compound & space group & theory & remark & result \\
\hline
Ca4P2Te & I-42d & r²SCAN and r²SCAN+rVV10 & - & electronic dielectric constant 7.62; vibrational part of the static dielectric constant 10.5; refraction index 2.76; birefringence Δn 0.016; normal-incidence reflectance below the band gap 0.219; electronic polarisability 29.3 Å³ per formula unit \\
Al2SnS4 & Cccm & r2SCAN & has imaginary modes & electronic dielectric constant 6.68; refraction index 2.59; birefringence Δn 0.228; normal-incidence reflectance below the band gap 0.196; electronic polarisability 24.8 Å³ per formula unit; maximum polar LO phonon wavenumber 512 1/cm \\
BaCa(BO3)F & Cm & r2SCAN & - & electronic dielectric constant 2.81; vibrational part of the static dielectric constant 10.2; refraction index 1.68; birefringence Δn 0.049; normal-incidence reflectance below the band gap 0.064; electronic polarisability 9.20 Å³ per formula unit \\
Mn2(PO4)Cl & Pna21 & r²SCAN+U and HSE06 & - & electronic dielectric constant 3.00; vibrational part of the static dielectric constant 5.35; refraction index 1.73; birefringence Δn 0.027; normal-incidence reflectance below the band gap 0.072; electronic polarisability 10.8 Å³ per formula unit \\
NaCdAsO4 & Pnma & r2SCAN & - & electronic dielectric constant 3.06; vibrational part of the static dielectric constant 3.96; refraction index 1.75; birefringence Δn 0.026; normal-incidence reflectance below the band gap 0.074; electronic polarisability 9.32 Å³ per formula unit \\
Ca$_2$Bi$_2$Se$_5$ & No. 164 & r²SCAN and r²SCAN+rVV10 & - & electronic dielectric constant 9.14; vibrational part of the static dielectric constant 19.1; refraction index 3.02; birefringence Δn 0.505; normal-incidence reflectance below the band gap 0.253; electronic polarisability 43.6 Å³ per formula unit \\
Ba$_5$P$_2$OS & No. 36 & HSE06 & - & electronic dielectric constant 6.24; refraction index 2.50; birefringence Δn 0.065; normal-incidence reflectance below the band gap 0.183; electronic polarisability 42.7 Å³ per formula unit \\
Gd$_4$Hf$_3$O$_{12}$ & No. 2 & HSE06 & - & electronic dielectric constant 3.97; refraction index 1.99; birefringence Δn 0.038; normal-incidence reflectance below the band gap 0.110; electronic polarisability 30.6 Å³ per formula unit \\